{"compound": "Ni5PtSi3", "space_group": "Amm2", "method": "PBEsol", "remark": "doubtful: it relaxed to a cell whose proportions differ from the given one's by over 8%", "unit-cell volume [Å³]": 208.3, "number of formula units Z": 2}
{"compound": "TiSiC2", "space_group": "P6_3mc", "method": "LDA", "volume of the conventional unit cell (Z = 2) [Å³]": 90.28}
{"compound": "Sn3Si", "space_group": "P-4m2", "method": "GFN1-xTB (tight binding)", "volume of the conventional unit cell [Å³]": 122.5, "number of formula units Z": 1}
{"compound": "DyCoAl2 intermetallic", "space_group": "Cmcm", "method": "PBEsol", "cell volume [Å³]": 270.3, "number of formula units Z": 4}
{"compound": "TaRhPtPd intermetallic", "space_group": "I-4m2", "method": "optPBE-vdW", "cell volume V (Z = 2) [Å³]": 124.6}
{"compound": "In5P4As", "space_group": "R3m", "method": "GFN1-xTB (tight binding)", "unit cell volume (hexagonal axes) [Å³]": 806.0, "number of formula units Z": 3}
{"compound": "Co3NiCu3 intermetallic", "space_group": "Fmm2", "method": "PBEsol", "volume of the conventional unit cell (28 atoms) [Å³]": 302.2}
{"compound": "Cd3Ga2SiO8", "space_group": "Cm", "method": "SevenNet-0 (machine-learned potential)", "unit cell volume (Z = 2) [Å³]": 342.2}
{"compound": "CaSiS3", "space_group": "Pm-3m", "method": "GAM", "unit-cell volume (Z = 1) [Å³]": 96.63}
{"compound": "yttrium palladium boride Y2Pd6B", "space_group": "R-3m", "method": "LDA", "conventional cell volume (hexagonal axes, Z = 3) [Å³]": 414.1, "volume per atom [Å³]": 15.34}
{"compound": "Nb3GeO6", "space_group": "P6_322", "method": "SevenNet-l3i5 (machine-learned potential)", "cell volume [Å³]": 277.2, "number of atoms in the cell": 20}
{"compound": "NbMoSe3Te", "space_group": "P3m1", "method": "vdW-DF2", "unit-cell volume [Å³]": 154.4, "number of formula units Z": 1}
{"compound": "MnFe2Ga intermetallic", "space_group": "P4/mmm", "method": "LDA", "unit cell volume [Å³]": 44.27, "number of formula units Z": 1}
{"compound": "Bi7SbO12", "space_group": "Pm", "method": "r²SCAN", "volume of the unit cell (Z = 1) [Å³]": 340.4}
{"compound": "Fe3Al", "space_group": "Fm-3m", "method": "RPBE", "volume of the conventional unit cell (16 atoms) [Å³]": 196.5}
{"compound": "Sr2CN2H2", "space_group": "P-3m1", "method": "HSE06", "cell volume V [Å³]": 119.0, "number of atoms in the cell": 7}